DFT results

1. tetragonal Al2Cu2IrPtTi2 [P-4m2, #115]: r2SCAN V/N 14 Å³ per atom
2. Bi2CuCoO6 [P1]: r²SCAN+U+rVV10 V/N 13 Å³ per atom
3. rhombohedral MgSiB [R3m, #160]: r2SCAN bare conduction-electron plasma energy E_p 6.44 eV, smallest eigenvalue of the unscreened plasma frequency tensor 5.83 eV, energy of the lowest-lying plasmon 17.43 eV, interband transition threshold 1.45 eV, solar-weighted absorptance of an optically thick sample 44 %, light transmittance τ_v of a 10 nm layer 42 %
4. hexagonal ZrHfCGe [P-6m2, #187]: PBEsol V/N 16 Å³ per atom